Computed values

CsBiSTe (R3m), (11-20) surface, 6.5 Å film by HSE06 → mean distance to the nearest neighbour 2.834 Å, distance between the film's outermost nuclei 6.737 Å, shortest distance between two atoms 2.415 Å
Ti<sub>3</sub>RhZn<sub>2</sub> (P4mm), (110) facet, thickness t = 6.6 Å by r2SCAN → mean distance to the nearest neighbour 2.602 Å, distance between the film's outermost nuclei 4.997 Å, shortest distance between two atoms 2.483 Å
Ag<sub>3</sub>PSe<sub>4</sub> (Pmn2<sub>1</sub>), biaxially strained by +3% in the (001) plane, cell otherwise fixed by r2SCAN → mean distance to the nearest neighbour 2.399 Å, shortest distance from Se to its first shell of neighbours 2.233 Å, longest distance from Se to its first shell of neighbours 2.260 Å
Ta<sub>2</sub>RuNiSn<sub>2</sub> (I-42d), (110) facet, thickness t = 8.6 Å by r2SCAN → mean distance to the nearest neighbour 2.519 Å, distance between the film's outermost nuclei 7.003 Å, shortest distance between two atoms 2.442 Å
ScNi<sub>2</sub>B<sub>2</sub> (C2/c), lattice fixed to that of YNi<sub>2</sub>B<sub>2</sub> by r2SCAN → mean distance to the nearest neighbour 2.042 Å, mean distance from the Sc site to its 18 nearest neighbours 2.976 Å
Pb2NbIrO6 (Fm-3m), at the lattice parameters of Ba2NbIrO6 by PBEsol → mean distance to the nearest neighbour 2.173 Å, mean distance from the Pb site to its 12 nearest neighbours 2.853 Å
YAu4Zn3 (R-3m), (10-10) surface, 6.4 Å film by PBEsol → mean distance to the nearest neighbour 2.652 Å, distance between the film's outermost nuclei 5.697 Å, shortest distance between two atoms 2.518 Å
Hf<sub>4</sub>NiPd<sub>7</sub>Zn<sub>4</sub> (P-43m), lattice fixed to that of Hf<sub>4</sub>NiPd<sub>7</sub>Sn<sub>4</sub> by r2SCAN → mean distance to the nearest neighbour 2.791 Å, mean distance from the Zn site to its 14 nearest neighbours 3.012 Å
AuAg<sub>4</sub>NiSn<sub>2</sub> (Amm2), lattice fixed to that of AuCu<sub>4</sub>NiSn<sub>2</sub> by PBEsol → mean distance to the nearest neighbour 2.645 Å, mean distance from the Ag site to its 12 nearest neighbours 2.738 Å
lead zirconate (R3c) by PBEsol (remark: doubtful) → mean distance to the nearest neighbour 2.140 Å, lattice constant a 5.844 Å, lattice constant c 14.42 Å, mean distance from the Zr site to its 6 nearest neighbours 2.104 Å
KLi<sub>2</sub>As (R-3m), lattice fixed to that of KLi<sub>2</sub>P by PBEsol → mean distance to the nearest neighbour 2.654 Å, mean distance from the As site to its 6 nearest neighbours 2.502 Å
ZrPtAl (P-62m) by r2SCAN (remark: doubtful: the cells may differ in a second way, such as a distortion that only some of them made, so their differences needn't come from the stated change) → mean distance to the nearest neighbour 2.678 Å, lattice constant a 6.797 Å, lattice constant c 3.984 Å